α-quartz silica, C–P defect pair (C_O–P_Si) by PBE0 (remark: C_O–P_Si(-1) is lower with its parts further apart; C_O–P_Si(-3) has rearranged away from the named sites; the host may rearrange around C_O–P_Si(-3); C_O–P_Si(-3) may not be converged; at or just beyond a band edge in HSE06) -> (-1/-3) transition level above the valence band 8.27 eV
amorphous Al2O3, Pt substitutional on Al (Pt_Al), averaged over sites by r²SCAN (remark: the same calculation in HSE06 failed its lab check; a learned potential made the glass) -> (+1/0) donor level above the valence band 0.94 eV, (0/-1) acceptor level above the valence band 1.73 eV, (-1/-2) double acceptor level above the valence band 3.42 eV, (-2/-3) triple acceptor level above the valence band 3.22 eV, (-1/-3) transition level above the valence band 3.32 eV